DFT (r2SCAN) run on orthorhombic Ce2O6Pa in Immm finished: interband imaginary permittivity ε″ at 3 eV = 0.19, interband imaginary permittivity ε″ at 5 eV = 4.3
hybrid DFT (HSE06) run on orthorhombic Ba2NiO5Pd in Cmc2_1 finished: calculated band gap = 0.00 eV
DFT (r2SCAN) run on hexagonal Ni6PSb2 in P-62m, 121Sb Mössbauer spectrum finished: Sb isomer shift relative to InSb = 1.52 mm/s, Sb Mössbauer quadrupole coupling constant e²qQ = -4.75 mm/s, electric field gradient Vzz at Sb = 10.8 ×10²¹ V/m², asymmetry parameter η of the Sb EFG tensor = 0.00
r²SCAN + SOC run on CsSbF6 in R-3, holes (remark: The holes are so heavy that they may hop rather than move in bands, which the calculation assumes) finished: absolute Seebeck coefficient S(T = 600 K) at doping level N = 1e+18 cm⁻³ = 926 μV/K, absolute Seebeck coefficient S(T = 600 K) at doping level N = 1e+19 cm⁻³ = 728 μV/K, absolute Seebeck coefficient S(T = 600 K) at doping level N = 1e+20 cm⁻³ = 529 μV/K, absolute Seebeck coefficient S(T = 600 K) at doping level N = 1e+21 cm⁻³ = 331 μV/K
r²SCAN+rVV10 with HSE06 band edges run on vertical GaSe/GaTe heterostructure of monolayers (remark: this method failed a lab check: barrier for holes) finished: barrier height for holes going from GaTe to GaSe = 0.712 eV
DFT (r2SCAN) run on rhombohedral yttrium monoxide in R-3m (remark: metallic, and in good metals electrons carry most of the heat) finished: bulk-to-shear modulus ratio = 2.17, vl = 6.15 km s⁻¹, transverse acoustic velocity = 3.29 km s⁻¹, average speed of sound = 3.67 km s⁻¹, Debye temperature = 417 K, theoretical minimum κL = 1.0 W m-1 K-1
r²SCAN+rVV10 run on InGa2Te4 in I-42m finished: minimum gallium–tellurium bond distance d_min = 2.70 Å, minimum indium–tellurium bond distance d_min = 2.82 Å
hybrid DFT (HSE06) run on tetragonal AuIn2Pd in P4/mmm (remark: doubtful: it includes the strain energy of another functional's geometry) finished: enthalpy of formation = -0.41 eV atom⁻¹
hybrid DFT (HSE06) run on bixbyite indium oxide in Ia-3, complex formed by tin incorporated on the indium sublattice and germanium incorporated on the indium sublattice finished: magnetic moment (q = +2) = 0 μ_B
r²SCAN+rVV10 run on hexagonal Cs6PbS4 in P6_3mc finished: mean atomic volume = 39.4 Å3/atom
r²SCAN+U run on rhombohedral F6Li2MnPb in R3 finished: separation of the two highest valence bands in the VBM spin channel = 0.02 eV
r²SCAN+rVV10 with HSE06 band edges run on cubic AlIn7P8 in F-43m, phosphorus interstitial, growth conditions giving the lowest defect formation energy finished: E_form (EF at midgap) = 2.53 eV
DFT (r2SCAN) run on orthorhombic B2CrW in Amm2 finished: mean W Bader volume = 13.0 Å^3, mean Cr Bader volume = 8.8 Å^3, mean B Bader volume = 8.1 Å^3
r²SCAN with HSE06 band edges run on orthorhombic zinc silicon nitride, nitrogen on the silicon site finished: ZPL energy for electron capture by the +1 charge state = 2.69 eV, Franck–Condon shift for electron capture at charge +1 = 2.35 eV, mean energy of the phonons coupled to electron capture by a center of charge +1 = 46 meV, lower bound on the Huang–Rhys factor S for electron capture in charge state +1 = 51.0, classical barrier for nonradiative electron capture in the +1 charge state = 0.01 eV
DFT (r2SCAN) run on orthorhombic In3RhY2 in Pmm2 finished: electron occupation of the 5p subshell per indium atom = 2.2, indium 5p band centre (filled states only, Fermi level at zero) = -2.64 eV
r²SCAN+rVV10 run on tetragonal La10O3Sn4 in I4/mmm finished: elastic shear modulus = 34 GPa, elastic modulus = 87 GPa